Calculated properties

r²SCAN, harmonic gives half-Heusler MgPtSb a minimum optical phonon frequency at q = 0 (r2SCAN, imaginary given as negative) of 133 cm^-1, a highest Γ-point phonon frequency without LO-TO splitting (r2SCAN) of 238 cm^-1, a lowest wavenumber of the cell-doubling phonons calculated with r2SCAN (negative if imaginary) of 58 cm^-1, a softest unstable phonon frequency calculated with the r2SCAN functional (negative, or 0 if there is none) of 0 cm^-1, a highest phonon frequency calculated with r2SCAN of 254 cm^-1 and an average phonon frequency (r2SCAN) of 152 cm^-1.